DFT results

* monoclinic Ba₂ZnO₃ (space group No. 15): HSE06 calculated band gap 4.49 eV
* orthorhombic Zn₂BiN (space group No. 62), NM calculation: r2SCAN+rVV10 V/N 18.6 Å³/atom
* alpha-AgGaO2 (space group R-3m), interstitial O: r2SCAN with HSE06 band edges (0/-) thermodynamic transition level above the valence band edge 1.88 eV, (0/-) thermodynamic transition level below the conduction band edge 0.14 eV
* tetragonal GdAg₂ (space group No. 139): r2SCAN E_f -0.25 eV atom⁻¹